Computed values

According to r²SCAN, Tl on InP(001) has an interfacial energy of 0.75 J m-2.
At the r²SCAN level, LaIr2 on AlN(0001) shows an interfacial energy of 1.82 J m-2.
At the r²SCAN level, TiSi deposited on Si(100), with Li segregation shows an interfacial energy of 1.37 J m-2.
According to r²SCAN, Ni deposited on CdZnTe2(110) has an interfacial energy of 1.32 J m-2.
At the r²SCAN level, Hf2Si deposited on AlN(10-10) shows an interfacial energy of 2.10 J m-2.
At the r²SCAN level, ScSe on ZnO(0001) shows an interfacial energy of -4.58 J m-2.
According to r²SCAN, VAu2 on InAlAs2(001) has an interfacial energy of 0.57 J m-2.
According to r²SCAN, TiN on BP(001) has an interfacial energy of 2.19 J m-2.
According to r²SCAN, LaRh2 deposited on AlN(0001) has an interfacial energy of 1.74 J m-2.
According to r²SCAN, ZrZn on H-terminated diamond(001) has an interfacial energy of 1.62 J m-2.
At the r²SCAN level, PtSb deposited on Ge(100) shows an interfacial energy of 0.46 J m-2.
At the r²SCAN level, TiSi on Cd2SeTe(110) shows an interfacial energy of 0.30 J m-2.
According to r²SCAN, RuSb deposited on β-Ga2O3(001) has an interfacial energy of 1.64 J m-2.
According to r²SCAN, Na deposited on CdZnTe2(110) has an interfacial energy of -2.91 J m-2.
According to r²SCAN, ZrOs deposited on ZnO(0001) has an interfacial energy of -1.03 J m-2.
According to r²SCAN, TiCu deposited on AlSb(001) has an interfacial energy of 0.52 J m-2.
At the r²SCAN level, ScSi deposited on InGaP2(001) shows an interfacial energy of -0.07 J m-2.
At the r²SCAN level, LaPt2 deposited on CdTe(001) shows an interfacial energy of -0.04 J m-2.
According to r²SCAN, Ag deposited on GaAs(100) has an interfacial energy of 0.99 J m-2.
According to r²SCAN, Sr deposited on InAlAs2(001) has an interfacial energy of -2.90 J m-2.
According to r²SCAN, Lu on GaP(001) has an interfacial energy of -3.12 J m-2.
At the r²SCAN level, HfB2 deposited on InAlAs2(110) shows an interfacial energy of 1.84 J m-2.
According to r²SCAN, ScAg deposited on 6H-SiC(0001) has an interfacial energy of 0.96 J m-2.
According to r²SCAN, TaNi3 deposited on GaN(0001) has an interfacial energy of 2.49 J m-2.
At the r²SCAN level, HfSi on AlGaAs2(001) shows an interfacial energy of 1.02 J m-2.
According to r²SCAN, Gd3Si5 deposited on GaSb(110) has an interfacial energy of -0.132 J m-2.
At the r²SCAN level, Tm deposited on InAs(100) shows an interfacial energy of -2.86 J m-2.
At the r²SCAN level, Hf2Si deposited on Si(100), with Ir segregation shows an interfacial energy of 0.59 J m-2.
According to r²SCAN, ZrIr2 on AlSb(001) has an interfacial energy of 0.73 J m-2.
At the r²SCAN level, ErSb on GaAs(001) shows an interfacial energy of 0.451 J m-2.
According to r²SCAN, Ti5Si3 deposited on InAlP2(001) has an interfacial energy of 0.24 J m-2.
At the r²SCAN level, NbRh deposited on 3C-SiC(110) shows an interfacial energy of 1.56 J m-2.